{"formula": "hexagonal MoVTe₄", "sg": "P-6m2", "case": "-4.5% axial strain along [1-100] at fixed cross-section", "xc": "B3LYP", "maximum local spin moment [μ_B]": 1.288}
{"formula": "rhombohedral CoTaO₃", "sg": "R-3", "xc": "r2SCAN", "maximum local spin moment [μ_B]": 2.027}